DFT results

* Mg6Pd2Sn (Immm): r2SCAN energy above the ground-state hull 58 meV/atom, cohesive energy 2.79 eV per atom, density of states at the Fermi level 0.37 per eV per atom, bare linear specific-heat coefficient γb 7.83 mJ/(mol K²), mass density 4.32 g/cc, heat of formation with spin-orbit effects included -0.379 eV per atom
* V4C2SbAs (P-6m2): r2SCAN energy above the ground-state hull 84 meV/atom, cohesive energy 5.40 eV per atom, density of states at the Fermi level 0.40 per eV per atom, bare linear specific-heat coefficient γb 7.60 mJ/(mol K²), mass density 6.95 g/cc, heat of formation with spin-orbit effects included -0.487 eV per atom
* Sc2Mn3 (Cmce): r2SCAN energy above the ground-state hull 150 meV/atom, cohesive energy 3.52 eV per atom, density of states at the Fermi level 0.95 per eV per atom, bare linear specific-heat coefficient γb 11.15 mJ/(mol K²), mass density 4.62 g/cc
* intermetallic Ti6Mo2Zn (C2/m): r2SCAN energy above the ground-state hull 27 meV/atom, cohesive energy 4.63 eV per atom, density of states at the Fermi level 0.86 per eV per atom, bare linear specific-heat coefficient γb 18.36 mJ/(mol K²), mass density 6.15 g/cc
* Ni2ZnAl (P4/mmm): r2SCAN energy above the ground-state hull 0.0 meV/atom, cohesive energy 4.06 eV per atom, density of states at the Fermi level 0.48 per eV per atom, bare linear specific-heat coefficient γb 4.48 mJ/(mol K²), mass density 7.47 g/cc
* intermetallic MnIrGa (Pnma): r2SCAN energy above the ground-state hull 0.0 meV/atom, cohesive energy 4.87 eV per atom, density of states at the Fermi level 0.33 per eV per atom, bare linear specific-heat coefficient γb 2.31 mJ/(mol K²), mass density 12.41 g/cc, heat of formation with spin-orbit effects included -0.460 eV per atom
* intermetallic Mg8RuIn2 (Immm): r2SCAN energy above the ground-state hull 38 meV/atom, cohesive energy 2.33 eV per atom, density of states at the Fermi level 0.40 per eV per atom, bare linear specific-heat coefficient γb 10.3 mJ/(mol K²), mass density 3.75 g/cc
* Y4GaAsS2 (P2/m): r2SCAN energy above the ground-state hull 55 meV/atom, cohesive energy 5.27 eV per atom, density of states at the Fermi level 0.21 per eV per atom, bare linear specific-heat coefficient γb 3.92 mJ/(mol K²), mass density 5.03 g/cc
* HgAsP (Cm): r2SCAN+rVV10 energy above the ground-state hull 41 meV/atom, cohesive energy 2.41 eV per atom, density of states at the Fermi level 0.16 per eV per atom, bare linear specific-heat coefficient γb 1.14 mJ/(mol K²), mass density 7.45 g/cc, heat of formation with spin-orbit effects included 0.031 eV per atom
* Tl6Te3S (C2/m): r2SCAN+rVV10 energy above the ground-state hull 41 meV/atom, cohesive energy 2.77 eV per atom, density of states at the Fermi level 0.03 per eV per atom, bare linear specific-heat coefficient γb 0.7 mJ/(mol K²), mass density 8.43 g/cc, heat of formation with spin-orbit effects included -0.242 eV per atom
* thallium copper chromium selenide Tl2Cu2CrSe4 (C2/m): r2SCAN energy above the ground-state hull 21 meV/atom, cohesive energy 3.32 eV per atom, density of states at the Fermi level 0.36 per eV per atom, bare linear specific-heat coefficient γb 7.65 mJ/(mol K²), mass density 7.47 g/cc, heat of formation with spin-orbit effects included -0.446 eV per atom
* intermetallic Y2Ni3Zn (Fmmm): r2SCAN energy above the ground-state hull 77 meV/atom, cohesive energy 4.28 eV per atom, density of states at the Fermi level 0.75 per eV per atom, bare linear specific-heat coefficient γb 10.62 mJ/(mol K²), mass density 6.55 g/cc